Simulation summary

formula & symmetry & functional & volume of the conventional unit cell [Å³] & number of atoms in the cell \\
\hline
C16H20S2 & P-1 & PBEsol+D3(BJ) & 318.5 & 38 \\